{"compound": "Ho₂V₂O₇", "space_group": "#227", "method": "r2SCAN+U+rVV10", "remark": "4f moments left out", "largest atomic moment [μB]": 0.84, "magnetisation [T]": 0.19, "lead of parallel spins over the best other order [meV per magnetic atom]": 6}
{"compound": "TiNbZnSn", "space_group": "#47", "method": "r2SCAN", "states at the Fermi level per eV per atom of its element (Ti 3d)": 0.92, "states at the Fermi level per eV per atom of its element (Nb 4d)": 0.67, "states at the Fermi level per eV per atom of its element (Zn 3d)": 0.016, "states at the Fermi level per eV per atom of its element (Sn 5s)": 0.015, "states at the Fermi level per eV per atom of its element (Sn 5p)": 0.13}